Calculated properties

formula; space group; theory; remark; result
Ti5Ge2Sb2; Cmce; r²SCAN; -; "middle principal plasma frequency normalised by the highest 0.98; fraction of incident solar radiation absorbed by a flat surface 49 %; light transmittance τv of a layer of thickness 10 nm under daylight illumination 31 %; LSPR quality factor −ε′/ε″ (λ = 633 nm) 0.00; reflectance at 633 nm 44 %; difference in %R between polarizations (λ = 633 nm) 1 points"
rhombohedral CuGeLa5S4; R3m, rhombohedral; r²SCAN; -; "middle principal plasma frequency normalised by the highest 1; fraction of incident solar radiation absorbed by a flat surface 51 %; light transmittance τv of a layer of thickness 10 nm under daylight illumination 56 %; LSPR quality factor −ε′/ε″ (λ = 633 nm) 0.00; reflectance at 633 nm 33 %; difference in %R between polarizations (λ = 633 nm) 1 points"
CsCl-type LaCd; Pm-3m; r²SCAN; -; "middle principal plasma frequency normalised by the highest 1; fraction of incident solar radiation absorbed by a flat surface 40 %; light transmittance τv of a layer of thickness 200 nm under daylight illumination 0.00 %; LSPR quality factor −ε′/ε″ (λ = 555 nm) 0.39; reflectance at 555 nm 60 %; difference in %R between polarizations (λ = 555 nm) 0 points"
hexagonal La7Pt3; P63mc, hexagonal; r²SCAN; -; "middle principal plasma frequency normalised by the highest 0.82; fraction of incident solar radiation absorbed by a flat surface 35 %; light transmittance τv of a layer of thickness 10 nm under daylight illumination 31 %; LSPR quality factor −ε′/ε″ (λ = 633 nm) 0.61; reflectance at 633 nm 65 %; difference in %R between polarizations (λ = 633 nm) 7 points"
Sb4As2Te3; P-3m1; r²SCAN+D4; only rough, in a semimetal; middle principal plasma frequency normalised by the highest 1
orthorhombic Ge4Mn4Zr3; Immm, orthorhombic; r²SCAN; -; "middle principal plasma frequency normalised by the highest 0.85; fraction of incident solar radiation absorbed by a flat surface 48 %; light transmittance τv of a layer of thickness 10 nm under daylight illumination 26 %; LSPR quality factor −ε′/ε″ (λ = 633 nm) 0.00; reflectance at 633 nm 49 %; difference in %R between polarizations (λ = 633 nm) 6 points"
tetragonal BiPb3Te2; I4/mmm, tetragonal; r²SCAN+rVV10; -; "middle principal plasma frequency normalised by the highest 1; fraction of incident solar radiation absorbed by a flat surface 34 %; LSPR quality factor −ε′/ε″ (λ = 350 nm) 1.77; reflectance at 350 nm 76 %; difference in %R between polarizations (λ = 350 nm) 1 points"
monoclinic tin(II) tungstate; P21/c, monoclinic; r²SCAN; -; "middle principal plasma frequency normalised by the highest 0.90; fraction of incident solar radiation absorbed by a flat surface 75 %; light transmittance τv of a layer of thickness 200 nm under daylight illumination 1 %; LSPR quality factor −ε′/ε″ (λ = 555 nm) 0.00; reflectance at 555 nm 20 %; difference in %R between polarizations (λ = 555 nm) 26 points"
tetragonal Bi2CaZn; I4/mmm, tetragonal; r²SCAN; -; "middle principal plasma frequency normalised by the highest 1; fraction of incident solar radiation absorbed by a flat surface 46 %; light transmittance τv of a layer of thickness 200 nm under daylight illumination 0.00 %; LSPR quality factor −ε′/ε″ (λ = 555 nm) 0.00; reflectance at 555 nm 47 %; difference in %R between polarizations (λ = 555 nm) 0 points"
YTa6O12; Imm2; r²SCAN; -; "middle principal plasma frequency normalised by the highest 0.75; fraction of incident solar radiation absorbed by a flat surface 71 %; light transmittance τv of a layer of thickness 200 nm under daylight illumination 5 %; LSPR quality factor −ε′/ε″ (λ = 555 nm) 0.00; reflectance at 555 nm 16 %; difference in %R between polarizations (λ = 555 nm) 13 points"